Simulation summary

| Formula | Symmetry | Theory | Result |
|---|---|---|---|
| Cd2SnGeAs4 | I-42m | r2SCAN+rVV10 | hull distance 43 meV per atom; cohesive energy of the solid 2.92 eV per atom; N(E_F) 0.04 per eV per atom; bare electronic specific heat coefficient γ 0.80 mJ/(mol K²); D_calc 5.62 g cm⁻³; DFT+SOC formation energy -0.113 eV per atom |
| ScNiCuIn | #216 | r²SCAN | hull distance 37 meV per atom; cohesive energy of the solid 4.13 eV per atom; N(E_F) 0.57 per eV per atom; bare electronic specific heat coefficient γ 5.36 mJ/(mol K²); D_calc 7.51 g cm⁻³ |
| Sc3FeGa3 | #12 | r²SCAN | hull distance 54 meV per atom; cohesive energy of the solid 4.14 eV per atom; N(E_F) 0.43 per eV per atom; bare electronic specific heat coefficient γ 7.14 mJ/(mol K²); D_calc 5.10 g cm⁻³ |
| SrCo2Ga | #194 | r²SCAN | hull distance 116 meV per atom; cohesive energy of the solid 3.66 eV per atom; N(E_F) 0.34 per eV per atom; bare electronic specific heat coefficient γ 3.24 mJ/(mol K²); D_calc 5.62 g cm⁻³ |
| VFe2Pd6 | #12 | r²SCAN | hull distance 41 meV per atom; cohesive energy of the solid 4.48 eV per atom; N(E_F) 0.74 per eV per atom; bare electronic specific heat coefficient γ 15.84 mJ/(mol K²); D_calc 10.33 g cm⁻³ |
| Ba4Zn4N | #139 | r²SCAN | hull distance 79 meV per atom; cohesive energy of the solid 2.36 eV per atom; N(E_F) 0.74 per eV per atom; bare electronic specific heat coefficient γ 15.75 mJ/(mol K²); D_calc 5.04 g cm⁻³ |
| AgGa6 | P4/mmm | r²SCAN | hull distance 111 meV per atom; cohesive energy of the solid 2.74 eV per atom; N(E_F) 0.33 per eV per atom; bare electronic specific heat coefficient γ 5.39 mJ/(mol K²); D_calc 6.87 g cm⁻³ |
| Zr2ZnAl2 | #12 | r²SCAN | hull distance 53 meV per atom; cohesive energy of the solid 4.49 eV per atom; N(E_F) 0.61 per eV per atom; bare electronic specific heat coefficient γ 7.20 mJ/(mol K²); D_calc 5.41 g cm⁻³ |
| TaMnSi | #38 | r²SCAN | hull distance 24 meV per atom; cohesive energy of the solid 5.84 eV per atom; N(E_F) 0.50 per eV per atom; bare electronic specific heat coefficient γ 3.54 mJ/(mol K²); D_calc 10.4 g cm⁻³; DFT+SOC formation energy -0.556 eV per atom |
| HfZrZn2Ga2 | #164 | r²SCAN | hull distance 13 meV per atom; cohesive energy of the solid 3.95 eV per atom; N(E_F) 0.33 per eV per atom; bare electronic specific heat coefficient γ 4.74 mJ/(mol K²); D_calc 8.89 g cm⁻³; DFT+SOC formation energy -0.499 eV per atom |
| Cu3AgZn2 | #12 | r²SCAN | hull distance 50 meV per atom; cohesive energy of the solid 2.95 eV per atom; N(E_F) 0.25 per eV per atom; bare electronic specific heat coefficient γ 3.54 mJ/(mol K²); D_calc 9.01 g cm⁻³ |
| Au5Zn2Al2 | #12 | r²SCAN | hull distance 46 meV per atom; cohesive energy of the solid 3.29 eV per atom; N(E_F) 0.26 per eV per atom; bare electronic specific heat coefficient γ 5.49 mJ/(mol K²); D_calc 12.92 g cm⁻³; DFT+SOC formation energy -0.271 eV per atom |
| Sc3MgPd4 | #166 | r²SCAN | hull distance 0.0 meV per atom; cohesive energy of the solid 4.65 eV per atom; N(E_F) 0.58 per eV per atom; bare electronic specific heat coefficient γ 10.88 mJ/(mol K²); D_calc 6.98 g cm⁻³ |
| CaNi2Al2 | #129 | r²SCAN | hull distance 128 meV per atom; cohesive energy of the solid 4.13 eV per atom; N(E_F) 0.56 per eV per atom; bare electronic specific heat coefficient γ 6.60 mJ/(mol K²); D_calc 4.21 g cm⁻³ |
| YFeB2 | #62 | r²SCAN | hull distance 61 meV per atom; cohesive energy of the solid 5.71 eV per atom; N(E_F) 0.27 per eV per atom; bare electronic specific heat coefficient γ 2.60 mJ/(mol K²); D_calc 5.84 g cm⁻³ |
| Mg5Rh6Zn | #71 | r²SCAN | hull distance 0.0 meV per atom; cohesive energy of the solid 4.02 eV per atom; N(E_F) 0.48 per eV per atom; bare electronic specific heat coefficient γ 13.7 mJ/(mol K²); D_calc 7.69 g cm⁻³ |